crystal	space group	method	result
TlNa2K3F9	P-3m1	r2SCAN meta-GGA	electron occupation of the 3p subshell per potassium atom 6.0; potassium 3p band centre (filled states only, Fermi level at zero) -10.06 eV; electron occupation of the 6s subshell per thallium atom 0.6; thallium 6s band centre (filled states only, Fermi level at zero) -4.45 eV; electron occupation of the 6p subshell per thallium atom 0.5; thallium 6p band centre (filled states only, Fermi level at zero) -2.23 eV
Sn2AlLa3	Pnma	r2SCAN meta-GGA	electron occupation of the 5d subshell per lanthanum atom 2.1; lanthanum 5d band centre (filled states only, Fermi level at zero) -1.47 eV; electron occupation of the 4f subshell per lanthanum atom 0.1; lanthanum 4f band centre (filled states only, Fermi level at zero) -1.24 eV; electron occupation of the 3p subshell per aluminum atom 2.1; aluminum 3p band centre (filled states only, Fermi level at zero) -2.46 eV
Zn2Pd5P	Pbam	r2SCAN meta-GGA	electron occupation of the 4d subshell per palladium atom 9.4; palladium 4d band centre (filled states only, Fermi level at zero) -3.40 eV; electron occupation of the 3d subshell per zinc atom 10; zinc 3d band centre (filled states only, Fermi level at zero) -7.47 eV; electron occupation of the 3p subshell per phosphorus atom 3.5; phosphorus 3p band centre (filled states only, Fermi level at zero) -5.29 eV
Ru5V3	Pbam	r2SCAN meta-GGA	electron occupation of the 3d subshell per vanadium atom 3.8; vanadium 3d band centre (filled states only, Fermi level at zero) -2.67 eV; electron occupation of the 4d subshell per ruthenium atom 7.3; ruthenium 4d band centre (filled states only, Fermi level at zero) -3.09 eV
Ti8Si2Sb	C2/m	r2SCAN meta-GGA	electron occupation of the 3d subshell per titanium atom 3.0; titanium 3d band centre (filled states only, Fermi level at zero) -1.52 eV; electron occupation of the 3p subshell per silicon atom 3.2; silicon 3p band centre (filled states only, Fermi level at zero) -3.20 eV; electron occupation of the 5s subshell per antimony atom 1.5; antimony 5s band centre (filled states only, Fermi level at zero) -10.66 eV
Ba2Sr2Zn3Si5	P-6m2	r2SCAN meta-GGA	electron occupation of the 5p subshell per barium atom 6.0; barium 5p band centre (filled states only, Fermi level at zero) -13.62 eV; electron occupation of the 3d subshell per zinc atom 10; zinc 3d band centre (filled states only, Fermi level at zero) -7.46 eV; electron occupation of the 3p subshell per silicon atom 3.8; silicon 3p band centre (filled states only, Fermi level at zero) -2.29 eV
Zn5PdRh2Mg2	P4/mbm	r2SCAN meta-GGA	electron occupation of the 4d subshell per rhodium atom 9.0; rhodium 4d band centre (filled states only, Fermi level at zero) -2.43 eV; electron occupation of the 4d subshell per palladium atom 9.6; palladium 4d band centre (filled states only, Fermi level at zero) -3.14 eV; electron occupation of the 3d subshell per zinc atom 10; zinc 3d band centre (filled states only, Fermi level at zero) -7.50 eV
CdAgLa	P-6m2	r2SCAN meta-GGA	electron occupation of the 4d subshell per cadmium atom 9.9; cadmium 4d band centre (filled states only, Fermi level at zero) -9.02 eV
TiPd2Pt3	Cmmm	r2SCAN meta-GGA	electron occupation of the 3d subshell per titanium atom 2.7; titanium 3d band centre (filled states only, Fermi level at zero) -2.99 eV; electron occupation of the 4d subshell per palladium atom 9.2; palladium 4d band centre (filled states only, Fermi level at zero) -3.13 eV; electron occupation of the 5d subshell per platinum atom 9.0; platinum 5d band centre (filled states only, Fermi level at zero) -3.52 eV
Al3PtZr2	R-3m	r2SCAN meta-GGA	electron occupation of the 4d subshell per zirconium atom 3.1; zirconium 4d band centre (filled states only, Fermi level at zero) -1.77 eV; electron occupation of the 5d subshell per platinum atom 8.9; platinum 5d band centre (filled states only, Fermi level at zero) -4.15 eV; electron occupation of the 3p subshell per aluminum atom 2.3; aluminum 3p band centre (filled states only, Fermi level at zero) -3.47 eV
C6H9N3S	P-1	r²SCAN+rVV10	electron occupation of the 2p subshell per carbon atom 2.7; normalized first moment of the occupied C 2p projected density of states about the VBM -5.07 eV; electron occupation of the 1s subshell per hydrogen atom 0.6; normalized first moment of the occupied H 1s projected density of states about the VBM -5.70 eV; electron occupation of the 2p subshell per nitrogen atom 3.5; normalized first moment of the occupied N 2p projected density of states about the VBM -5.43 eV
Cs2Rb2RhO4	C2/m	r2SCAN meta-GGA	electron occupation of the 5p subshell per cesium atom 5.9; normalized first moment of the occupied Cs 5p projected density of states about the VBM -8.56 eV; electron occupation of the 4p subshell per rubidium atom 5.9; normalized first moment of the occupied Rb 4p projected density of states about the VBM -10.81 eV; electron occupation of the 4d subshell per rhodium atom 7.0; normalized first moment of the occupied Rh 4d projected density of states about the VBM -3.28 eV
C16H12K2O6	P2_1/c	r²SCAN+rVV10	electron occupation of the 2p subshell per oxygen atom 4.7; normalized first moment of the occupied O 2p projected density of states about the VBM -3.07 eV
Al2Pt2Mg	Pmmn	r2SCAN meta-GGA	electron occupation of the 5d subshell per platinum atom 9.2; platinum 5d band centre (filled states only, Fermi level at zero) -4.11 eV; electron occupation of the 3p subshell per aluminum atom 2.3; aluminum 3p band centre (filled states only, Fermi level at zero) -3.85 eV
CoSCl	Pmmn	r²SCAN+rVV10	electron occupation of the 3d subshell per cobalt atom 7.6; normalized first moment of the occupied Co 3d projected density of states about the VBM -1.97 eV; electron occupation of the 3p subshell per sulfur atom 4.4; normalized first moment of the occupied S 3p projected density of states about the VBM -4.27 eV; electron occupation of the 3p subshell per chlorine atom 5.4; normalized first moment of the occupied Cl 3p projected density of states about the VBM -3.36 eV
TaLaSr2O6	P2_1/c	r2SCAN meta-GGA	electron occupation of the 2p subshell per oxygen atom 5.0; normalized first moment of the occupied O 2p projected density of states about the VBM -1.54 eV